{"compound": "CaTa2O(P4O13)(P2O7)", "space_group": "C2/m", "system": "F_O center, crystallographic site 4i, (x, y, z) = (0.28, 0, 0.46)", "method": "r2SCAN with HSE06 band edges", "remark": "further charges may be stable; Its formation energy is below zero at every Fermi level, so either the crystal takes up this defect in bulk, or a competing phase that would limit it isn't listed", "emission bandwidth at 300 K for hole capture by a center of charge 0 [eV]": 0.83}
{"compound": "Si2ON2", "space_group": "Cmc21", "system": "As on Si's site", "method": "r2SCAN with HSE06 band edges", "remark": "further charges may be stable", "emission bandwidth at 300 K for hole capture by a center of charge -1 [eV]": 0.76}